Simulation summary

alpha-germanium telluride, dysprosium replacing germanium, under the most favorable growth conditions for the defect; r²SCAN+rVV10 with HSE06 band edges (remark: further charges may be stable); formation energy with the Fermi level at midgap 1.10 eV